{"compound": "BaNi12B6", "space_group": "R-3m", "method": "DFT-r2SCAN", "unscreened intraband plasma energy [eV]": 2.98, "lowest principal unscreened plasma frequency [eV]": 2.76, "first (lowest) plasmon energy [eV]": 16.79, "localized surface plasmon resonance quality factor −ε1/ε2 at 633 nm": 0.27, "solar absorptivity of the opaque material [%]": 41, "daylight transmission at 10 nm thickness [%]": 28}
{"compound": "Ta4Nb5W", "space_group": "P4/mmm", "method": "DFT-r2SCAN", "unscreened intraband plasma energy [eV]": 7.87, "lowest principal unscreened plasma frequency [eV]": 6.88, "first (lowest) plasmon energy [eV]": 14.00, "localized surface plasmon resonance quality factor −ε1/ε2 at 633 nm": 0.07, "solar absorptivity of the opaque material [%]": 32, "daylight transmission at 10 nm thickness [%]": 27}
{"compound": "Zr6TaZn5", "space_group": "Immm", "method": "DFT-r2SCAN", "unscreened intraband plasma energy [eV]": 2.58, "lowest principal unscreened plasma frequency [eV]": 2.52, "first (lowest) plasmon energy [eV]": 15.69, "solar absorptivity of the opaque material [%]": 44, "daylight transmission at 10 nm thickness [%]": 19, "width of the hyperbolic region [eV]": 0.00}
{"compound": "BaZnAlSi2", "space_group": "I-4m2", "method": "DFT-r2SCAN", "unscreened intraband plasma energy [eV]": 4.22, "lowest principal unscreened plasma frequency [eV]": 3.38, "first (lowest) plasmon energy [eV]": 12.87, "solar absorptivity of the opaque material [%]": 46, "daylight transmission at 10 nm thickness [%]": 17, "width of the hyperbolic region [eV]": 0.00}
{"compound": "SrSi6", "space_group": "Cmcm", "method": "DFT-r2SCAN", "unscreened intraband plasma energy [eV]": 4.67, "lowest principal unscreened plasma frequency [eV]": 2.17, "first (lowest) plasmon energy [eV]": 15.50, "solar absorptivity of the opaque material [%]": 49, "daylight transmission at 10 nm thickness [%]": 27, "width of the hyperbolic region [eV]": 0.40}
{"compound": "CaAl3Si", "space_group": "I4mm", "method": "DFT-r2SCAN", "unscreened intraband plasma energy [eV]": 5.57, "lowest principal unscreened plasma frequency [eV]": 3.61, "first (lowest) plasmon energy [eV]": 14.21, "solar absorptivity of the opaque material [%]": 39, "daylight transmission at 10 nm thickness [%]": 15, "width of the hyperbolic region [eV]": 0.11}
{"compound": "Co2PdPt3", "space_group": "P4/mmm", "method": "DFT-r2SCAN", "unscreened intraband plasma energy [eV]": 6.69, "lowest principal unscreened plasma frequency [eV]": 5.23, "localized surface plasmon resonance quality factor −ε1/ε2 at 633 nm": 0.61, "solar absorptivity of the opaque material [%]": 27, "daylight transmission at 10 nm thickness [%]": 17, "width of the hyperbolic region [eV]": 0.00}
{"compound": "Pd7InS2", "space_group": "I4/mmm", "method": "DFT-r2SCAN", "unscreened intraband plasma energy [eV]": 3.40, "lowest principal unscreened plasma frequency [eV]": 3.17, "first (lowest) plasmon energy [eV]": 14.95, "localized surface plasmon resonance quality factor −ε1/ε2 at 633 nm": 0.24, "solar absorptivity of the opaque material [%]": 40, "daylight transmission at 10 nm thickness [%]": 27}
{"compound": "TcOs", "space_group": "P-6m2", "method": "DFT-r2SCAN", "unscreened intraband plasma energy [eV]": 7.87, "lowest principal unscreened plasma frequency [eV]": 7.51, "first (lowest) plasmon energy [eV]": 10.70, "solar absorptivity of the opaque material [%]": 34, "daylight transmission at 10 nm thickness [%]": 12, "width of the hyperbolic region [eV]": 0.00}
{"compound": "Zr2Pt4Al3", "space_group": "Cmce", "method": "DFT-r2SCAN", "unscreened intraband plasma energy [eV]": 2.50, "lowest principal unscreened plasma frequency [eV]": 2.43, "first (lowest) plasmon energy [eV]": 18.40, "localized surface plasmon resonance quality factor −ε1/ε2 at 633 nm": 0.03, "solar absorptivity of the opaque material [%]": 46, "daylight transmission at 10 nm thickness [%]": 28}
{"compound": "Zr3Rh4Zn", "space_group": "R-3m", "method": "DFT-r2SCAN", "unscreened intraband plasma energy [eV]": 4.31, "lowest principal unscreened plasma frequency [eV]": 4.21, "first (lowest) plasmon energy [eV]": 12.99, "solar absorptivity of the opaque material [%]": 48, "daylight transmission at 10 nm thickness [%]": 33, "width of the hyperbolic region [eV]": 0.00}
{"compound": "La2RhPt7P", "space_group": "Amm2", "method": "DFT-r2SCAN", "unscreened intraband plasma energy [eV]": 3.77, "lowest principal unscreened plasma frequency [eV]": 2.78, "first (lowest) plasmon energy [eV]": 12.62, "localized surface plasmon resonance quality factor −ε1/ε2 at 633 nm": 0.16, "solar absorptivity of the opaque material [%]": 39, "daylight transmission at 10 nm thickness [%]": 21}
{"compound": "LiAu6In", "space_group": "P-6m2", "method": "DFT-r2SCAN", "unscreened intraband plasma energy [eV]": 6.99, "lowest principal unscreened plasma frequency [eV]": 6.71, "localized surface plasmon resonance quality factor −ε1/ε2 at 633 nm": 2.1, "solar absorptivity of the opaque material [%]": 22, "daylight transmission at 10 nm thickness [%]": 42, "width of the hyperbolic region [eV]": 0.00}
{"compound": "ZrZn2Sn", "space_group": "P4/mmm", "method": "DFT-r2SCAN", "unscreened intraband plasma energy [eV]": 5.54, "lowest principal unscreened plasma frequency [eV]": 5.45, "first (lowest) plasmon energy [eV]": 15.07, "solar absorptivity of the opaque material [%]": 45, "daylight transmission at 10 nm thickness [%]": 18, "width of the hyperbolic region [eV]": 0.00}
{"compound": "La3Ir2In3", "space_group": "P-62m", "method": "DFT-r2SCAN", "unscreened intraband plasma energy [eV]": 3.59, "lowest principal unscreened plasma frequency [eV]": 3.02, "first (lowest) plasmon energy [eV]": 12.31, "localized surface plasmon resonance quality factor −ε1/ε2 at 633 nm": 0.28, "solar absorptivity of the opaque material [%]": 39, "daylight transmission at 10 nm thickness [%]": 27}
{"compound": "Ta5Ge3B", "space_group": "P63/mcm", "method": "DFT-r2SCAN", "unscreened intraband plasma energy [eV]": 3.72, "lowest principal unscreened plasma frequency [eV]": 3.41, "first (lowest) plasmon energy [eV]": 21.74, "solar absorptivity of the opaque material [%]": 41, "daylight transmission at 10 nm thickness [%]": 22, "width of the hyperbolic region [eV]": 0.00}
{"compound": "La3FeSb", "space_group": "Pm-3m", "method": "r²SCAN+rVV10", "unscreened intraband plasma energy [eV]": 4.73, "first (lowest) plasmon energy [eV]": 10.20, "solar absorptivity of the opaque material [%]": 48, "daylight transmission at 10 nm thickness [%]": 24, "average interband ε₂ between 800 and 2500 nm": 18}
{"compound": "SrNi4B4", "space_group": "P42/n", "method": "DFT-r2SCAN", "unscreened intraband plasma energy [eV]": 3.66, "lowest principal unscreened plasma frequency [eV]": 3.31, "first (lowest) plasmon energy [eV]": 15.93, "localized surface plasmon resonance quality factor −ε1/ε2 at 633 nm": 0.08, "solar absorptivity of the opaque material [%]": 43, "daylight transmission at 10 nm thickness [%]": 31}
{"compound": "Zr2MnFe", "space_group": "Fm-3m", "method": "DFT-r2SCAN", "unscreened intraband plasma energy [eV]": 5.41, "first (lowest) plasmon energy [eV]": 16.53, "solar absorptivity of the opaque material [%]": 43, "daylight transmission at 10 nm thickness [%]": 31, "average interband ε₂ between 800 and 2500 nm": 23}
{"compound": "Sr4In2N", "space_group": "I41/amd", "method": "DFT-r2SCAN", "unscreened intraband plasma energy [eV]": 2.09, "lowest principal unscreened plasma frequency [eV]": 1.15, "first (lowest) plasmon energy [eV]": 6.95, "solar absorptivity of the opaque material [%]": 54, "daylight transmission at 10 nm thickness [%]": 31, "width of the hyperbolic region [eV]": 0.10}
{"compound": "V2Al5Ge5", "space_group": "Cmcm", "method": "DFT-r2SCAN", "unscreened intraband plasma energy [eV]": 2.60, "lowest principal unscreened plasma frequency [eV]": 2.02, "first (lowest) plasmon energy [eV]": 17.50, "solar absorptivity of the opaque material [%]": 43, "daylight transmission at 10 nm thickness [%]": 14, "width of the hyperbolic region [eV]": 0.00}
{"compound": "PdCu3Al4", "space_group": "P4/mmm", "method": "DFT-r2SCAN", "unscreened intraband plasma energy [eV]": 5.77, "lowest principal unscreened plasma frequency [eV]": 4.08, "first (lowest) plasmon energy [eV]": 16.66, "localized surface plasmon resonance quality factor −ε1/ε2 at 633 nm": 0.40, "solar absorptivity of the opaque material [%]": 30, "daylight transmission at 10 nm thickness [%]": 15}
{"compound": "TaRhCu2", "space_group": "I-4m2", "method": "DFT-r2SCAN", "unscreened intraband plasma energy [eV]": 2.58, "lowest principal unscreened plasma frequency [eV]": 1.59, "first (lowest) plasmon energy [eV]": 14.72, "solar absorptivity of the opaque material [%]": 45, "daylight transmission at 10 nm thickness [%]": 18, "width of the hyperbolic region [eV]": 0.00}
{"compound": "LaY2Ir2PtZn3", "space_group": "Amm2", "method": "DFT-r2SCAN", "unscreened intraband plasma energy [eV]": 3.45, "lowest principal unscreened plasma frequency [eV]": 2.93, "first (lowest) plasmon energy [eV]": 13.38, "localized surface plasmon resonance quality factor −ε1/ε2 at 633 nm": 0.22, "solar absorptivity of the opaque material [%]": 39, "daylight transmission at 10 nm thickness [%]": 25}